MoO6Sn2 (space group P4_2/mnm, no. 136), (001) surface plane, terminated by SnO2 over MoO2, from the bulk band edges by r2SCAN+U -> CBM depth below vacuum 3.5 eV
Ag2Ga2SeTe3 (space group C2, no. 5), (11-1) surface plane, terminated by AgTe over GaTe, from the bulk band edges by r2SCAN+rVV10 -> CBM depth below vacuum 4.4 eV
ammonium metaarsenite (space group P2_1/c, no. 14), (100) surface plane, terminated by H over NH2O, from the bulk band edges by r2SCAN+rVV10 -> CBM depth below vacuum 1.2 eV
BaMg2FeH8 (space group P-3m1), (10-10) surface, 3.9 Å film by DFT (r2SCAN) -> CBM depth below vacuum 1.8 eV
CaCuTe3Y (space group P2_1/m, no. 11), (100) surface plane, terminated by CuTe over Ca, from the bulk band edges by r2SCAN+rVV10 -> CBM depth below vacuum 5.3 eV
Ag3F12Sb (space group P-1, no. 2), (001) surface plane, terminated by F over F and F, from the bulk band edges by DFT (r2SCAN) -> CBM depth below vacuum 8.6 eV
F3Mg3N (space group Pm-3m, no. 221), (100) surface plane, terminated by MgF2 over Mg2NF, from the bulk band edges by DFT (r2SCAN) -> CBM depth below vacuum 0.1 eV
Al4CN2O (space group I-42m, no. 121), (110) surface plane, terminated by Al2CO over Al2N2, from the bulk band edges by DFT (r2SCAN) -> CBM depth below vacuum 3.4 eV
Cd2HgTe3 (space group Cc, no. 9), (010) surface plane, d_slab = 20.7 Å by HISS -> CBM depth below vacuum 4.2 eV
CaGeO5Ti (space group C2/c, no. 15), (110) surface plane, terminated by O over CaGeO, from the bulk band edges by DFT (r2SCAN) -> CBM depth below vacuum 4.6 eV
tetragonal barium titanate, (210) surface plane, terminated by half a layer of BaO over TiO2, from the bulk band edges by hybrid DFT (HSE06) -> CBM depth below vacuum 2.6 eV [observed: BaTiO3 (P4mm): surface electron affinity 3.82 eV]
Ba2O6OsSm (space group Fm-3m, no. 225), (100) surface plane, terminated by SmOsO4 over O, from the bulk band edges by hybrid DFT (HSE06) (remark: 4f levels left out) -> CBM depth below vacuum 2.6 eV
FeO6PdTe (space group P4_2nm, no. 102), (101) surface plane, terminated by FeO over O, from the bulk band edges by hybrid DFT (HSE06) -> CBM depth below vacuum 4.9 eV
Mg2Cd3Te5 (space group C2), (100) surface, 5.1 Å film by DFT (r2SCAN) -> CBM depth below vacuum 4.0 eV
NiMnO2F2 (space group P2/c), (110) surface, ending in F over O, from the bulk band edges by r2SCAN+U -> CBM depth below vacuum 5.3 eV
orthorhombic indium molybdate, (010) surface plane, terminated by 4 O over Mo and 2 Mo, from the bulk band edges by DFT (r2SCAN) -> CBM depth below vacuum 5.6 eV
lanthanum dititanate (space group Cmc2_1, no. 36), (110) surface plane, terminated by O over Ti and O, from the bulk band edges by hybrid DFT (HSE06) -> CBM depth below vacuum 2.4 eV
In3PS3 (space group Pmn2_1, no. 31), (010) surface plane, terminated by InS over S, InS and InP, from the bulk band edges by hybrid DFT (HSE06) -> CBM depth below vacuum 5.2 eV
Sr2Ru3O8 (space group C2/m), (100) surface, ending in Sr over 4 O, from the bulk band edges by DFT (r2SCAN) (remark: The ionisation energy lies outside the usual range, so it may be wrong) -> CBM depth below vacuum 1.3 eV
AgAsPtS2 (space group Cmc2_1, no. 36), (001) surface plane, terminated by As over AgPt, from the bulk band edges by hybrid DFT (HSE06) -> CBM depth below vacuum 4.6 eV
Pb2O(SO4) (space group C2/m), (110) surface, ending in Pb over O, from the bulk band edges by DFT (r2SCAN) -> CBM depth below vacuum 2.1 eV
BiLaO2Se (space group P2_1/m, no. 11), (010) surface plane, d_slab = 8.1 Å by r2SCAN+D4 -> CBM depth below vacuum 1.6 eV
Ba3BrGaS4 (space group Pnma, no. 62), (010) surface plane, terminated by Ba over S, from the bulk band edges by hybrid DFT (HSE06) -> CBM depth below vacuum 0.3 eV
B3InO9Sr3 (space group R-3, no. 148), (11-20) surface plane, terminated by SrO over Sr, from the bulk band edges by DFT (r2SCAN) -> CBM depth below vacuum -0.1 eV